First-principles data

Task: estimate the rVV10 result for NbWMoS6 (Cm).
Answer: density of states within about 0.2 eV of the Fermi level 0.344 states/eV per atom, shear modulus (Hill average) 34.88 GPa, Young's modulus (Hill average) 86.90 GPa and Poisson's ratio (Hill average) 0.246

Task: estimate the WC result for ScO2 (P-1) (ε_[001] = +1%, uniaxial).
Answer: density of states within about 0.2 eV of the Fermi level 0.319 states/eV per atom

Task: estimate the SCAN result for ScAg2Ga (P4/mmm).
Answer: density of states within about 0.2 eV of the Fermi level 0.392 states/eV per atom and mean Fermi velocity 5.846 10⁵ m/s

Task: estimate the r2SCAN+SOC result for Ir2Pt (P-3m1).
Answer: density of states within about 0.2 eV of the Fermi level 1.069 states/eV per atom

Q: What does BEEF-vdW give for Ti3NbNi2 (P4/mmm)?
A: The density of states within about 0.2 eV of the Fermi level is 1.415 states/eV per atom.

Task: estimate the GGA-PBEsol result for PdPtLiZn (I4/mmm) (with the lattice vectors of PdPtAuZn).
Answer: density of states within about 0.2 eV of the Fermi level 0.307 states/eV per atom

Q: What does r2SCAN+rVV10 give for YGeTeO6 (P312) (remark: doubtful: the average over energy may be far from the value at the Fermi level itself, and can even change the other way)?
A: The density of states within about 0.2 eV of the Fermi level is 0.480 states/eV per atom.

Task: estimate the r²SCAN result for Y2Cu2In (P4/mbm) (+2.4% uniaxial strain along [110], other dimensions held).
Answer: density of states within about 0.2 eV of the Fermi level 0.748 states/eV per atom, energy relative to the unstrained cell 4.291 meV/atom and uniaxial stress, positive in tension 2.664 GPa

Task: estimate the r²SCAN result for La2NiGa6 (111) (Fm-3m) (film thickness 5.1 Å).
Answer: density of states within about 0.2 eV of the Fermi level 0.653 states/eV per atom